Calculated properties

Calculations on Y$_{6}$Bi$_{5}$Te [C2/m, no. 12] with r2SCAN+rVV10 yield a mean Bader effective charge Q$_{B}$ of Y of 1.70 e, a mean Bader effective charge Q$_{B}$ of Bi of -1.75 e and a mean Bader effective charge Q$_{B}$ of Te of -1.48 e.

Calculations on NbPtZn [Immm] with r2SCAN meta-GGA yield a mean Bader effective charge Q$_{B}$ of Nb of 1.09 e, a mean Bader effective charge Q$_{B}$ of Pt of -1.22 e and a mean Bader effective charge Q$_{B}$ of Zn of 0.14 e.

Calculations on RbCrF$_{5}$ [Pmc2$_{1}$, no. 26] with r2SCAN+U yield a mean Bader effective charge Q$_{B}$ of Rb of 0.94 e, a mean Bader effective charge Q$_{B}$ of Cr of 2.32 e and a mean Bader effective charge Q$_{B}$ of F of -0.65 e.

With r2SCAN meta-GGA, we obtain for Na$_{2}$VOF$_{5}$ [P1, no. 1] a mean Bader effective charge Q$_{B}$ of Na of 0.91 e, a mean Bader effective charge Q$_{B}$ of V of 2.51 e, a mean Bader effective charge Q$_{B}$ of O of -0.80 e and a mean Bader effective charge Q$_{B}$ of F of -0.71 e.

Calculations on Sr$_{2}$Pt$_{2}$Al [Fdd2, no. 43] with r2SCAN meta-GGA yield a mean Bader effective charge Q$_{B}$ of Sr of 1.34 e, a mean Bader effective charge Q$_{B}$ of Pt of -1.99 e and a mean Bader effective charge Q$_{B}$ of Al of 1.31 e.

With r2SCAN+U, we obtain for MnPa$_{2}$MoO$_{8}$ [I$\bar{4}$m2, no. 119] a mean Bader effective charge Q$_{B}$ of Mn of 1.60 e, a mean Bader effective charge Q$_{B}$ of Pa of 2.98 e, a mean Bader effective charge Q$_{B}$ of Mo of 2.36 e and a mean Bader effective charge Q$_{B}$ of O of -1.24 e.

With r2SCAN meta-GGA, we obtain for Bi$_{24}$O$_{33}$(AsO$_{4}$)$_{2}$ [P222, no. 16] a mean Bader effective charge Q$_{B}$ of Bi of 1.89 e, a mean Bader effective charge Q$_{B}$ of As of 2.75 e and a mean Bader effective charge Q$_{B}$ of O of -1.24 e.

Calculations on C8H14ClNO [P21] with r2SCAN+rVV10 yield a mean Bader effective charge Q$_{B}$ of C of 0.01 e, a mean Bader effective charge Q$_{B}$ of H of 0.22 e, a mean Bader effective charge Q$_{B}$ of O of -1.24 e, a mean Bader effective charge Q$_{B}$ of N of -1.22 e and a mean Bader effective charge Q$_{B}$ of Cl of -0.75 e.

Calculations on WFe$_{4}$Al$_{5}$ [P4/mmm, no. 123] with r2SCAN meta-GGA yield a mean Bader effective charge Q$_{B}$ of W of -1.50 e, a mean Bader effective charge Q$_{B}$ of Fe of -1.01 e and a mean Bader effective charge Q$_{B}$ of Al of 1.11 e.

With r2SCAN meta-GGA, we obtain for Ti2Ge [P4/nmm] a mean Bader effective charge Q$_{B}$ of Ti of 0.98 e and a mean Bader effective charge Q$_{B}$ of Ge of -1.96 e.

Calculations on Mg$_{17}$In$_{12}$ [I$\bar{4}$3m, no. 217] with r2SCAN meta-GGA yield a mean Bader effective charge Q$_{B}$ of Mg of 1.23 e and a mean Bader effective charge Q$_{B}$ of In of -1.74 e.

Calculations on MgRhTeO$_{6}$ [P$\bar{3}$1c, no. 163] with r2SCAN meta-GGA yield a mean Bader effective charge Q$_{B}$ of Mg of 1.79 e, a mean Bader effective charge Q$_{B}$ of Rh of 1.64 e, a mean Bader effective charge Q$_{B}$ of Te of 3.37 e and a mean Bader effective charge Q$_{B}$ of O of -1.13 e.